Computed values

Within PBEsol, rhombohedral ordered Sn₀.₁₂₅Si₀.₈₇₅ (R3m) is found to have a bulk modulus of 82 GPa.